First-principles data

SiSn (space group P-4m2); r²SCAN; unit-cell volume 216.3 Å³; number of formula units Z 4
CaCH2Se3Cl (space group C2/m); SevenNet-0 (machine-learned potential); unit cell volume 675.7 Å³; number of formula units Z 4; volume per atom 21.12 Å³
CoNi (space group P4/nmm); r²SCAN; unit-cell volume 42.48 Å³; number of formula units Z 2; volume per atom 10.62 Å³
Fe₂Ge₃O₈ (space group #12); r²SCAN+U; volume of the unit cell (26 atoms) 275.9 Å³; volume per atom 10.61 Å³
ScGaO₃ (space group #15); HSE06; unit-cell volume (Z = 8) 470.3 Å³; volume per atom 11.76 Å³
RhPd₂ (space group #12); PBE; unit cell volume (12 atoms) 178.4 Å³; volume per atom 14.87 Å³
normal spinel magnesium gallium oxide; r²SCAN; cell volume 580.2 Å³; number of formula units Z 8
MgZn₂Se₃ (space group #156); LDA; unit cell volume (Z = 1) 138.6 Å³; volume per atom 23.09 Å³
Na3Ni2SnO6 (space group P-1); r²SCAN+U; cell volume (Z = 2) 257.8 Å³
HfRu₃AlN₃ (space group #187); PBEsol; unit cell volume (Z = 2) 185.5 Å³; volume per atom 11.59 Å³
Cd3Se2Te (space group Imm2); PET-OMat-S (machine-learned potential); volume of the unit cell (12 atoms) 383.3 Å³
HfMo₃C₂N₂ (space group #166); HISS (remark: doubtful: it relaxed to a cell whose proportions differ from the given one's by over 8%); volume of the unit cell (hexagonal axes) 249.6 Å³; number of formula units Z 3